Computed values

Compound & Symmetry & Theory & Result \\
\hline
sodium monouranate & Cmmm & r²SCAN & high-frequency dielectric constant 3.08; min. optical phonon freq. 73 cm^-1; highest zone-centre vibrational frequency including the LO shift 782 cm^-1; in-phase vibration frequency of Na and its periodic replicas 189 cm^-1 \\
antimony selenoiodide & Pnma & r²SCAN & high-frequency dielectric constant 9.77 \\